Simulation summary

crystal & symmetry & method & N(E$_{F}$) with SOC [per eV per atom] & E$_{coh}$ with spin-orbit coupling [eV/atom] \\
\hline
Sc$_{4}$Rh$_{2}$PtZn & #166 & r2SCAN meta-GGA & 0.47 & 5.09 \\